First-principles data

[r²SCAN+SOC] Sr2RuGa (R3m, no. 160): unit cell volume (hexagonal axes, 12 atoms) = 396.0 Å³
[r²SCANh] lutetium oxide hydroxide (LuO(OH)) (P21/m, no. 11): unit cell volume = 82.56 Å³, number of atoms in the cell = 8, volume per atom = 10.32 Å³
[HSE06 hybrid DFT] Cu2ZnGeTeS3 (Cm, no. 8): cell volume = 333.1 Å³, number of atoms in the cell = 16
[r²SCAN+U+rVV10] FeScO3 (R3m): unit-cell volume (hexagonal axes, Z = 3) = 168.3 Å³
[SevenNet-l3i5+D3(BJ) (machine-learned potential)] Rb2ReI6 (Fm-3m) (remark: not the ground state): volume of the conventional unit cell = 1391 Å³, number of formula units Z = 4
[r²SCAN+rVV10] LaHfTaO6 (P21/m, no. 11): cell volume (Z = 2) = 253.8 Å³
[SevenNet-0 (machine-learned potential)] Pb4CdSe3Te2 (C2/m, no. 12): unit-cell volume (20 atoms) = 611.1 Å³
[vdW-DF3-opt1] MgMoN2 (P63mc, no. 186): cell volume V = 86.12 Å³, number of atoms in the cell = 8
[DFT (PBEsol)] Ba2Cl3F (Pn-3m, no. 224): volume of the conventional unit cell = 347.9 Å³, number of formula units Z = 2
[r2SCAN meta-GGA] ZrAuCd4 (P6/mmm, no. 191): unit cell volume (6 atoms) = 122.1 Å³
[PET-OMat-S (machine-learned potential)] FeCo3Ni2 (P3m1, no. 156): volume of the conventional unit cell (12 atoms) = 130.2 Å³
[PBE+D3] InGaS2 (P-6m2, no. 187): volume of the unit cell = 196.0 Å³, number of atoms in the cell = 8, volume per atom = 24.50 Å³
[DFT (PBE)] rock salt cobaltous oxide: cell volume = 73.92 Å³, number of atoms in the cell = 8, volume per atom = 9.240 Å³
[r²SCAN+rVV10] KBeAs (P63/mmc, no. 194): conventional cell volume = 134.0 Å³, number of formula units Z = 2
[HSE06 hybrid DFT] palladium(II) selenate (PdSeO4) (C2/c, no. 15): cell volume = 390.0 Å³, number of formula units Z = 4
[vdW-DF3-opt2] erbium trichloride (ErCl3) (C2/m, no. 12): volume of the conventional unit cell (Z = 4) = 460.0 Å³